Crystal & Space group & Theory & Remark & Result \\
\hline
AlSbO$_{3}$ & No. 148 & r2SCAN+rVV10 & - & total spin moment 0.00 μB/formula unit \\
W3O6(BO3)2 & P1 & r2SCAN+U & - & total spin moment 0.00 μB/formula unit \\
SrAu2(CN)4 & P4/mmm & r²SCAN & - & net magnetic moment 0.00 μB per formula unit \\
FrPb$_{2}$FeO$_{6}$ & No. 6 & r2SCAN+U & - & total spin moment 0.00 μB/formula unit \\
Ag$_{2}$BeSiS$_{4}$ & No. 121 & r²SCAN & - & total spin moment per formula unit 0.00 μB \\
SrAg$_{2}$ & No. 74 & revTPSS & - & total spin moment per formula unit 0.00 μB \\
Mn$_{2}$Cu$_{3}$Si & No. 194 & r²SCAN & - & magnetic moment 0.00 μB per formula unit \\
CsInP$_{2}$ & No. 20 & r2SCAN+rVV10 & - & net magnetic moment 0.00 μB/formula unit \\
Y$_{5}$Pt$_{2}$In$_{4}$ & No. 55 & r²SCAN & - & total magnetic moment 0.00 μB/formula unit \\
WMn$_{4}$Sb$_{4}$ & No. 87 & r²SCAN & - & total magnetic moment 0.00 μB/formula unit \\
α-boron suboxide & - & r2SCAN+rVV10 & - & magnetic moment 0.00 μB per formula unit \\
Nd$_{3}$SrN & No. 221 & GGA-PBEsol & another spin order may be lower & magnetic moment 12.61 μB per formula unit \\
Eu$_{4}$Pt & No. 10 & HSE06 & another spin order may be lower & magnetic moment 28.83 μB/formula unit \\
TmY$_{7}$Ac$_{8}$O$_{24}$ & No. 1 & r²SCAN & 4f moments left out & magnetic moment 0.00 μB per formula unit \\
hexagonal Ga3Cu2Dy & P6/mmm & r²SCAN & 4f moments left out & total spin moment 0.00 μB per formula unit \\
Co$_{5}$AgCu & No. 107 & r²SCAN & another spin order may be lower & net magnetic moment 9.28 μB per formula unit \\
vanadium diarsenide (VAs$_{2}$) & No. 140 & r²SCAN & - & net magnetic moment 0.00 μB per formula unit \\
Ni10Au2In3Co & Pmmm & HSE06 & another spin order may be lower & magnetic moment per formula unit 8.42 μB \\
tetragonal Mn$_{3}$Ga & - & r²SCAN & not the ground state & magnetic moment 6.08 μB per formula unit \\
LiZrCoH$_{5}$ & No. 44 & r²SCAN & - & total magnetic moment per formula unit 0.00 μB \\
Ca$_{2}$VNi$_{3}$O$_{8}$ & No. 13 & PBE+U & another spin order may be lower & net moment per formula unit 5.00 μB \\
CuNOF$_{4}$ & No. 108 & r2SCAN+rVV10 & - & magnetic moment 0.00 μB per formula unit \\
Fe$_{2}$SeTe & No. 187 & r²SCAN & another spin order may be lower & total magnetic moment 4.71 μB per formula unit \\
CaCoNiP2 & I-4m2 & r²SCAN & other calculations of this phase find no net moment & total spin moment per formula unit 1.56 μB \\
Rb$_{2}$FeSe$_{2}$O$_{6}$ & No. 166 & GGA-PBEsol & another spin order may be lower & magnetic moment 4.00 μB per formula unit \\
CuGe$_{3}$ & No. 64 & r²SCAN & - & total magnetic moment 0.00 μB per formula unit \\
MoIrO$_{4}$ & No. 14 & TPSS & another spin order may be lower & magnetic moment per formula unit 1.04 μB \\
Ir3Zn & R-3m & r²SCAN & - & net magnetic moment 0.00 μB per formula unit \\
Ca$_{2}$RhN$_{2}$ & No. 139 & r²SCAN & - & magnetic moment 0.00 μB/formula unit \\
NiMn$_{2}$Cr$_{2}$O$_{8}$ & No. 12 & r²SCAN & the magnetic order is undecided & total magnetic moment per formula unit 10.00 μ_B \\
NaNb$_{8}$C$_{6}$As$_{4}$ & No. 6 & r²SCAN & - & total spin moment per formula unit 0.00 μB \\
TiNb2O3 & P4/mmm & r²SCAN & - & magnetic moment per formula unit 0.00 μB \\